First-principles data

C10H8MnN6O4S2 [P-1] was studied in r2SCAN+rVV10, where its stiffness coefficient c44 equals 7.1 GPa, its stiffness coefficient c55 equals 7.3 GPa, its stiffness coefficient c66 equals 9.2 GPa, its stiffness coefficient c14 equals -2.0 GPa, its stiffness coefficient c15 equals 0.1 GPa and its stiffness coefficient c16 equals -2.2 GPa.